Compound, Space group, Method, Incompressibility [GPa]
ordered Ta0.5Nb0.5P, Pc, DFT-PBE, 197
CsMnBrCl3, R3, r2SCAN+U+rVV10, 15
AuAg3Mg4, Im-3m, PET-OMAD-S (machine-learned potential), 72
SnGdCsS4, P21, r2SCAN+rVV10, 25
IrAl2Nb, P4/mmm, DFT (r2SCAN), 192
D022 Ni3Ta, -, EAM (force field), 219
HgCd(SCN)4, I-4, DFT (r2SCAN), 9
CuAl3, I4/mmm, PET-OMAD-S (machine-learned potential), 89